Fe3Pt4Ag (space group P4/mmm) by r2SCAN meta-GGA → width of the photon-energy range with hyperbolic dispersion 0.00 eV, average interband ε₂ between 800 and 2500 nm 28
chalcopyrite AgInS2 (space group I-42d), S on In's site by r2SCAN with HSE06 band edges → PL FWHM (300 K, hole capture, initial charge -1) 0.24 eV
YRhSn (space group Pnma) by r2SCAN meta-GGA → Sn 5p PDOS per atom integrated over occupied states 2.8, centre of gravity of the occupied Sn 5p states with respect to the Fermi energy -3.02 eV
orthorhombic strontium scandate (space group Ama2), biaxially strained by +1% in the (010) plane by HSE06 hybrid DFT → calculated min. direct gap 5.025 eV
orthorhombic TaYN2O (space group Ima2) by SG4 → average volume per atom 12.2 Å^3/atom
CaInGaF6 (space group P312) by r2SCAN meta-GGA → E_hull 69 meV per atom, crystal binding energy relative to isolated atoms 4.45 eV per atom, D_calc 3.59 g/cm³
high-temperature clinoenstatite (magnesium metasilicate), native silicon interstitial by r2SCAN with HSE06 band edges (remark: further charges may be stable) → PL FWHM (300 K, hole capture, initial charge 0) 0.80 eV
monoclinic Mn2ScLaSi2C (space group Cm) by r2SCAN meta-GGA → resistivity–mean free path product along the worst axis 75.5 ×10⁻¹⁶ Ω m², transport spin polarization 9 %
RbTlInCl6 (space group P312) by r2SCAN+rVV10 → E_hull 93 meV per atom, crystal binding energy relative to isolated atoms 2.98 eV per atom, D_calc 3.52 g/cm³, formation energy with SOC -1.438 eV per atom
orthorhombic CuYPbSe3 (space group Cmcm) by r2SCAN meta-GGA → E_hull 0.0 meV per atom, crystal binding energy relative to isolated atoms 4.26 eV per atom, D_calc 6.80 g/cm³, formation energy with SOC -1.145 eV per atom; vs measured: CuYPbSe3 (orthorhombic): density = 6.9279 g/cm³ (calculated from X-ray cell)
cubic AlCo2Mn (space group Fm-3m), biaxially strained by +1.6% in the (110) plane by r2SCAN meta-GGA → density of states within about 0.2 eV of the Fermi energy 0.563 states/eV per atom, Fermi-surface average of vF 1.789 10⁵ m/s, spin polarisation of the electronic states near the Fermi level 33.08 %, highest spin moment of any atom 2.816 μB
tetragonal CuNi9Fe2 (space group P4/mmm) by PET-OMat-S (machine-learned potential) → average volume per atom 11.0 Å^3/atom
rhombohedral AuK4RbAs2 (space group R-3m) by MACE-MPA-0+D3(BJ) (machine-learned potential) → average volume per atom 30.9 Å^3/atom
Mg3Ta2O8 (space group C2/c), electrons by r2SCAN + SOC (remark: The electrons are so heavy that they may hop rather than move in bands, which the calculation assumes) → peak relaxation-time-normalized power factor at 300 K 6.8 ×10¹⁰ W/(m K² s), peak relaxation-time-normalized power factor at 600 K 7.4 ×10¹⁰ W/(m K² s), peak relaxation-time-normalized power factor at 900 K 7.2 ×10¹⁰ W/(m K² s)
monoclinic V3Hf2P2 (space group C2/m) by r2SCAN meta-GGA → net magnetic moment μ 0.00 μ_B/atom
monoclinic BiSc3SeO5 (space group P21/m) by r2SCAN meta-GGA → calculated min. direct gap 2.445 eV